Cr2N3Ti2 (I4/mmm, no. 139) (strained +4.5% in shear between [110] and [001]) was studied in PBEsol+DMFT, where its γ_el equals 26.978 mJ/(mol K²).